Calculated properties

compound & symmetry & case & method & remark & result \\
\hline
W3Ni & Pm-3n, #223 & - & RPA@r2SCAN & doubtful: it includes the strain energy of another functional's geometry & formation energy 0.19 eV/atom \\
Mg2HfB6 & Cmmm & - & PBEsol & - & net magnetic moment 0.00 μB/atom \\
Sm5Si3C & P63/mcm, #193 & inner-shell 3d electrons of Sm atoms, reference: fcc samarium, in space group 225 & r²SCAN & - & binding energy shift -0.16 eV; initial state part of the shift -0.62 eV; screening part of the shift 0.45 eV \\
LaPt2Zn2 & P4/mmm, #123 & - & PBEsol+SOC & - & density of states within about 0.2 eV of the Fermi level 0.487 states/eV per atom \\
GaAlSe2 & P-6m2 & - & vdW-DF2 & - & elastic constant C13 8.23 GPa; elastic constant C33 27.30 GPa; elastic constant C44 5.83 GPa; Poisson's ratio (Hill average) 0.261 \\
Cs2NpBr4F2 & C2/m, #12 & - & r2SCAN+rVV10 & - & electron density of states mass 10 m_e; effective density of conduction states at 300 K 8e+20 per cm³; distance to the next conduction band of its spin 0.00 eV; distance to the conduction bottom of the other spin 0.45 eV; hole mass 16 m_e; hole density of states mass 7.4 m_e \\
TaMo4Si3 & C2/c, #15 & - & HSE06 & - & density of states within about 0.4 eV of the Fermi level 0.472 states/eV per atom \\
Ba2PtGa5 & Cmcm, #63 & - & r²SCAN & - & plasma frequency 2.79 eV; rms Fermi velocity 5.12 ×10⁵ m/s; resistivity times mean free path 34.5 ×10⁻¹⁶ Ω m²; lowest plasma frequency 1.92 eV; highest plasma frequency 3.20 eV; resistivity times mean free path along best axis 24.7 ×10⁻¹⁶ Ω m² \\
RbNaLiSb & R3m & - & r2SCAN+rVV10 & - & mean electron effective mass 0.19 m_e \\
ordered Cd0.5Hg0.5S0.25Te0.75 & R3m, #160 & - & PBEsol & - & formation energy -0.25 eV/atom \\
B1 aluminum nitride & - & N vacancy & r2SCAN with HSE06 band edges & - & zero phonon line (electron capture at charge +2) 4.74 eV; mean phonon energy (electron capture at charge +2) 78 meV; emission peak if radiative (electron capture at charge +2) 3.73 eV \\
SnS2 & Pbcn & - & AM05 & - & volume 22.3 Å³/atom \\
InP–MgSe heterointerface (substrate: InP(110)) & - & - & HSE06 + SOC & - & hole barrier from the first layer into the second 1.40 eV; calculated first layer's gap 1.38 eV; calculated second layer's gap 3.53 eV \\
PtSeO3 & P21/m, #11 & - & r2SCAN + SOC & - & undoped Seebeck coefficient (best conducting, 900 K) -818 μV/K; undoped Seebeck coefficient (second, 900 K) 468 μV/K; undoped Seebeck coefficient (third, 900 K) -447 μV/K \\
MoTeSeF & P2/m, #10 & m/n superlattice, m = 1, n = 1 & PBEsol+DMFT & - & largest lasting moment of a d shell in the paramagnet 0.161 μB; largest instantaneous moment of a d shell 1.809 μB; mass enhancement of the quasiparticles 1.115 \\
beta-Ga2O3 & C2/m & Be on Ga's site next to Fe on Ga's site & PBE0 & - & transition level above valence band (+1/0) 1.22 eV; transition level above valence band (0/-1) 1.69 eV; transition level above valence band (-1/-2) 4.53 eV \\
Zn7P10 & Fdd2, #43 & - & r²SCAN & - & electronic permittivity 12.0; ionic permittivity 6.68; refractive index 3.47; birefringence 0.180; reflectance below the gap 0.305; electronic polarisability 57.4 Å³ per formula unit \\
a-Al0.5Hf0.5O1.5N0.17/GaN & - & - & r²SCAN & a learned potential made the glass & insulator density 6.534 g/cm³; insulator's optical permittivity 3.666 \\
Hg0.125Zn0.875S0.6875Te0.3125–ZnCdSe (Zn fraction 0.9375) heterointerface (substrate: GaAs(110)) & - & - & HSE06 + SOC & - & electron barrier from the first layer into the second 0.119 eV; hole barrier from the first layer into the second 0.338 eV; calculated first layer's gap 1.778 eV; calculated second layer's gap 2.234 eV \\
HfSiGe2O8 & C2/m & - & r²SCAN & - & density 6.888 g/cm³; mean distance to the nearest neighbour 1.844 Å; lattice constant a 8.779 Å; lattice constant b 5.895 Å; lattice constant c 4.472 Å; β of the conventional cell 91.65 ° \\
K4Au2BiSb & Amm2, #38 & - & r2SCAN+rVV10 & - & hole mass (along a) 1.2 m_e; hole mass (along c) 1.5 m_e; hole mass (along b) 2.2 m_e \\
ZrTaCo2 & P21/m, #11 & - & r²SCAN & - & net magnetic moment 0.00 μB/atom \\
Ti3B4 & Immm, #71 & Fe on the Ti site (12-fold site), 6.67% Fe doping & r²SCAN & - & lattice constant a 3.028 Å; lattice constant b 3.255 Å; lattice constant c 13.67 Å; mean distance from the doped site to its 12 nearest neighbours 2.413 Å; change in volume per atom -0.568 % \\
Ca4SbAs2 & I-42d, #122 & - & r2SCAN+rVV10 & - & states at Fermi level with spin-orbit coupling 0.66 per eV per atom \\
DyLuNi3P3O & P4/nmm, #129 & - & r²SCAN & - & density 8.24 g/cm³; energy above competing phases 35 meV/atom; states at Fermi level 0.44 per eV per atom \\
Ba5BiP2 & I4/mcm, #140 & - & r2SCAN+rVV10 & - & electrons outside the atoms per formula unit 0.17 \\
PdPt2NiSiGe & P3m1, #156 & m/n superlattice, m = 1, n = 1 & PBEsol & - & volume 14.3 Å³/atom \\
Mg4MnTe5 & I-4, #82 & at a temperature of 300 K & r2SCAN+rVV10 & - & lattice thermal conductivity 11 W/(m K); isotopically pure lattice thermal conductivity 12 W/(m K); lattice thermal conductivity in 100 nm grains 4.4 W/(m K); lattice thermal diffusivity 9.4 mm²/s; isochoric heat capacity 1.19 MJ/(m³ K); heat capacity weighted anharmonic linewidth percent of frequency 1.0 \\
TlMn2In2Cl7 & C2/m, #12 & - & r2SCAN+U+rVV10 & - & electrons per atom (filled shells, Tl 6s) 2.0; band centre from the valence band top (filled shells, Tl 6s) -3.69 eV; electrons per atom (filled shells, Tl 6p) 0.7; electrons per atom (filled shells, Mn 3d) 5.2; band centre from the valence band top (filled shells, Mn 3d) -3.04 eV; electrons per atom (filled shells, In 5s) 1.9 \\
Zn3TeS2 & Cc & electrons & r2SCAN + SOC & - & Seebeck coefficient at 300 K (doping 1e+18 per cm³) -265 μV/K; Seebeck coefficient at 300 K (doping 1e+19 per cm³) -101 μV/K; Seebeck coefficient at 300 K (doping 1e+20 per cm³) -27 μV/K \\
NiSc2SnO6 & R3 & - & r2SCAN+U & - & bulk over shear modulus 2.36; longitudinal sound speed 7.39 km/s; transverse sound speed 3.85 km/s; mean sound speed 4.31 km/s; Debye temperature 569 K; minimum lattice thermal conductivity 1.7 W/(m K) \\
MgNbF6 & C2/m & - & r²SCAN & - & electrons per atom (filled shells, Nb 4d) 2.5; band centre from the valence band top (filled shells, Nb 4d) -5.71 eV; electrons per atom (filled shells, F 2p) 5.6; band centre from the valence band top (filled shells, F 2p) -6.70 eV \\